## cubic CaO(100)/cubic RuSi(100)
r2SCAN+rVV10 with HSE06 band edges results
valence band lineup (CaO measured from RuSi): -1.95 eV
conduction band lineup (CaO measured from RuSi): 2.67 eV

## Rb2CaF4 (I4/mmm)
DFT-r2SCAN results
energy separation ΔE to the next valence band: 0.00 eV

## La6AgAl5 (Cmmm)
DFT-r2SCAN results
interband ε2 at 3 eV: 10
interband ε2 at 5 eV: 4.8

## La2Ag (I4/mcm)
DFT-r2SCAN results
real part of the relative permittivity at 633 nm: -13
imaginary part of the dielectric function at 633 nm: 16

## YC2 (C2/m)
DFT-r2SCAN results
Y rms displacement from equilibrium along a, ⟨u_a²⟩^(1/2), at 298 K: 0.066 Å
square root of the b-axis mean-square displacement of Y at 298 K: 0.074 Å
√⟨u_c²⟩ of Y at 298 K: 0.069 Å
C rms displacement from equilibrium along a, ⟨u_a²⟩^(1/2), at 298 K: 0.078 Å
square root of the b-axis mean-square displacement of C at 298 K: 0.090 Å
√⟨u_c²⟩ of C at 298 K: 0.073 Å

## fcc Cu(111)/orthorhombic Ag3PS4(100) interface
r2SCAN+rVV10 results
shortest interatomic distance across the interface: 2.24 Å
interface dipole potential: -0.0874 eV

## HfMo2N2 (Immm)
r2SCAN+rVV10 results
average volume per atom: 11.9 Å^3/atom

## anti-Ruddlesden–Popper Ca4As2O
r2SCAN + spin-orbit coupling results
intrinsic thermopower at 900 K: -358 μV/K

## Ba3Si4 (P42/mnm)
DFT-r2SCAN results
mean linear CTE at room temperature: 13.0 ppm/°C
coefficient of thermal expansion at room temperature in the full quasiharmonic approximation: 13.8 ppm/°C
electronic part of the thermal expansion: -0.3 ppm/°C
mean Gruneisen coefficient γ(300 K): 1.10
thermal pressure coefficient at room temperature: 1.4 MPa/K
ΔVZP/V_static: 0.41 % of volume

## TaMnPt2 (I4/mmm)
DFT-r2SCAN results
remark: metallic, and in good metals electrons carry most of the heat
Pugh's ratio B/G: 2.05
speed of longitudinal sound waves: 4.67 km s⁻¹
shear wave velocity: 2.54 km s⁻¹
vm: 2.83 km s⁻¹
Debye temperature: 340 K
minimum lattice thermal conductivity: 0.88 W/(m K)

## Al3As2Sb (Pm), Va_{As} (q = 0) center (site 3 of 4), periodic cell with 48 atoms
DFT-r2SCAN results
net magnetic moment of the simulation cell (spin only): 1 μB
maximum atom-resolved spin moment: 0.182 μB

## La2Ni4CuP3 (P-4m2)
DFT-r2SCAN results
G-modulus: 63.1 GPa
Young's modulus of elasticity: 164 GPa
ν: 0.30
mass density: 7.23 g/cc
incompressibility K: 140 GPa
elastic anisotropy (universal index): 0.36

## TlLuTe2 (R-3m)
r2SCAN+rVV10 shifted to the HSE06 gap results
refractive index in the long-wavelength limit: 2.99
ion-clamped dielectric constant: 8.97
589 nm refractive index: 3.40
birefringence Δn at long wavelengths: 0.102
optical anisotropy Δn (589 nm): 0.107
absorption threshold for vertical transitions at α = 1 μm⁻¹: 2.61 eV

## VRuO4 (Cmmm)
DFT-PBEsol results
Debye temperature derived from elastic moduli: 676.0 K

## Cu5Sb (Cmmm)
DFT-r2SCAN results
lightness (L*): 81
a* (CIELAB colour): -3
b* value: 5
chroma C*: 6

## Ag2GaAlSe4 (I-4), Va_{Ag} center, 2c position, (x, y, z) = (0, 0.5, 0.25), growth chemical potentials minimizing the defect's E_form
r2SCAN+rVV10 with HSE06 band edges results
formation energy with the Fermi level at midgap: -0.06 eV

## Na2YScO4 (P2/m)
DFT-r2SCAN results
E above hull: 30 meV per atom
crystal binding energy relative to isolated atoms: 5.76 eV/atom
mass density: 3.98 g/cc

## SrIr2Ga5 (Immm)
DFT-r2SCAN results
plasma energy ħω_p: 4.62 eV
RMS Fermi velocity: 6.06 ×10⁵ m/s
ρ·λ: 14.5 ×10⁻¹⁶ Ω m²
smallest principal plasma frequency: 4.23 eV
maximum plasma frequency: 5.29 eV
ρ × λ (best axis): 11.6 ×10⁻¹⁶ Ω m²

## NiIn(BO3)2 (P-1)
DFT-HSE06 results
calculated minimum direct band gap: 2.10 eV

## URuH6 (R-3m)
DFT-r2SCAN results
nearest-neighbour Ru–H distance: 1.67 Å
nearest-neighbour U–H distance: 2.41 Å

## cubic SrN2O6(111)/hexagonal MoTe2(0001)
r2SCAN+rVV10 with HSE06 band edges results
valence band lineup (SrN2O6 measured from MoTe2): -4.67 eV
conduction band lineup (SrN2O6 measured from MoTe2): -0.0999 eV

## Sr3In2P4 (Pnnm), (100) slab, top layer a half-occupied layer of Sr, then In, from the bulk band edges
DFT-HSE06 results
conduction band minimum below the vacuum level: 2.28 eV

## ZrIrAs (P4/nmm)
PET-OMat-S (machine-learned potential) results
E_form: -0.56 eV/atom

## TlGaO2 (I-42d), face: (0 0 1)
r2SCAN+rVV10 results
mean surface energy of the equilibrium morphology: 0.82 J/m^2
percentage area of the main crystallographic form in the equilibrium habit: 82 %
flatness of the equilibrium crystal habit: 1
elongation of the Wulff polyhedron: 1.01
equilibrium morphology sphericity: 0.90
5 nm particle formation energy: -1.471 eV/atom

## Co4Fe3Ni (P-4m2), under 3 GPa pressure
DFT (LDA) results
remark: doubtful
average volume per atom: 9.8 Å^3/atom

## AgAuO2 (P21/c), F_{O} center, chemical potentials set by the host's decomposition products
r2SCAN with HSE06 band edges results
formation energy with the Fermi level at midgap: 1.41 eV

## BaTiTeO6 (P312)
r2SCAN shifted to the HSE06 gap results
refractive index in the long-wavelength limit: 1.90
ion-clamped dielectric constant: 3.60
589 nm refractive index: 1.94
birefringence Δn at long wavelengths: 0.080
optical anisotropy Δn (589 nm): 0.091
Abbe number Vd: 31

## Ba3GeSe4 (Pm)
r2SCAN+rVV10 results
effective electron mass in the b direction: 0.27 m₀
me* along a: 1.1 m₀
me* (⊥ ab): 31 m₀

## MnSnSb2O8 (Cmmm)
r2SCAN+U results
mean on-site interatomic force constant (IFC) for Mn: 172 N/m
mean on-site interatomic force constant (IFC) for Sn: 403 N/m
mean on-site interatomic force constant (IFC) for Sb: 526 N/m
mean on-site interatomic force constant (IFC) for O: 227 N/m

## α-In2Se3 monolayer (octahedral In down) supported on NbSe2
r2SCAN+rVV10 with HSE06 band edges results
remark: this method failed a lab check: a barrier's change between two contacts, against spectra
n-type Schottky barrier: 0.377 eV
p-type Schottky barrier: 1.16 eV

## La3Co7Ni2 (R-3m)
DFT-r2SCAN results
plasma energy ħω_p: 1.51 eV
RMS Fermi velocity: 2.23 ×10⁵ m/s
ρ·λ: 53.0 ×10⁻¹⁶ Ω m²
smallest principal plasma frequency: 0.78 eV
maximum plasma frequency: 1.77 eV
ρ × λ (best axis): 39.8 ×10⁻¹⁶ Ω m²

## LiCdAlS3 (Cm)
SevenNet-0 (machine-learned potential) results
average volume per atom: 21.8 Å^3/atom